Calculated properties

Q: What does r2SCAN+U give for FeAl3O6 (space group Pna21, orthorhombic)?
A: The energy of formation is -2.94 eV per atom.

Q: What does r2SCAN meta-GGA give for ZrCuAl (space group Imma, orthorhombic)?
A: The energy of formation is -0.46 eV per atom.

Q: What does r2SCAN meta-GGA give for ThIr2B3 (space group P6/mmm, hexagonal)?
A: The energy of formation is 0.01 eV per atom.

Task: estimate the r2SCAN+U result for calcium ferrate(VI) (space group I41/amd, tetragonal).
Answer: energy of formation -1.64 eV per atom